Hf4Fe4Co2Rh2AlIn3 [Fmm2] was studied in PBEsol+DMFT, where its maximum long-time d-shell magnetic moment in the paramagnetic phase equals 0.307 μB, its highest instantaneous on-site magnetic moment of the d electrons equals 1.733 μB and its quasiparticle mass enhancement equals 1.624.
Within DFT (r2SCAN), YZrNi4Ga2 [P-6m2, no. 187] is found to have an average DOS within approximately ±0.2 eV of the Fermi level of 0.646 states/eV per atom.
Within PBE0, ordered Hg0.5Cd0.5Se0.25Te0.75 [P3m1, no. 156] is found to have a computed band gap of 0.93 eV.
Li2MnSnCl8 [P2/m, no. 10] was studied in hybrid DFT (HSE06), where its computed band gap equals 2.68 eV.
CsNaTcO4 [I-4] was studied in r²SCAN+rVV10, where its volume equals 23.6 Å³ per atom.
Within r²SCAN+rVV10, CuPuBr5 [C2/c] is found to have a size of the spin moment per copper atom with spin-orbit interaction included of 0.19 μB, a size of the spin moment per plutonium atom with spin-orbit interaction included of 4.08 μB and a total spin magnetization with SOC of 3.88 μB per formula unit.
SrTcF6 [R-3, no. 148] was studied in DFT (r2SCAN), where its electron density-of-states effective mass equals 8.2 m_e, its effective density of states in the conduction band at 300 K equals 5.9e+20 per cm³, its energy offset of the next same-spin conduction band equals 0.00 eV, its separation between Ec↑ and Ec↓ equals 1.48 eV, its effective mass of a hole (m*h) equals 16 m_e and its hole DOS effective mass equals 22 m_e.
AgNpTiO6 [P-31c, no. 163] was studied in DFT (r2SCAN), where its mean Bader charge on silver atoms equals 0.89 e, its mean Bader charge on neptunium atoms equals 2.88 e, its mean Bader charge on titanium atoms equals 2.29 e and its mean Bader charge on oxygen atoms equals -1.01 e.
Within DFT (r2SCAN), Sc3Ru4Sn [Im-3m, no. 229] is found to have a volume of 16.2 Å³ per atom.
Within HSE06 + SOC, AgBSe2 [P-1, no. 2] is found to have an intrinsic conductivity per unit relaxation time (σ/τ) at T = 900 K of 0.00023 ×10¹⁸ per Ω m s.
Within PET-OMat-S (machine-learned potential), TiV2Mn3 [P4/mmm, no. 123] (using the TiNb2Mn3 cell parameters) is found to have a min. optical phonon freq. at Γ (imag. as negative) of 94.21 1/cm.
Within DFT (r2SCAN), SrCaPb [Pnma, no. 62] is found to have a bulk modulus K of 30 GPa.